DFT results

HSE06 predicts that LaCu3Ga4O12 (Im-3) (temperature: 300) has a share of the heat-carrying phonons' scattering that is by four-phonon collisions at 300 K by the Boltzmann equation in HSE06 of 2.8 %.